Simulation summary

With r²SCAN+U, we obtain for lutetium nickelate (LuNiO₃) [Imma] a per-atom electron population of the occupied Lu(5d) states of 1.2, a lutetium 5d band centre (filled states only, Fermi level at zero) of -3.82 eV, a per-atom electron population of the occupied Lu(4f) states of 14, a lutetium 4f band centre (filled states only, Fermi level at zero) of -2.98 eV, a per-atom electron population of the occupied Ni(3d) states of 8.1 and a nickel 3d band centre (filled states only, Fermi level at zero) of -3.82 eV.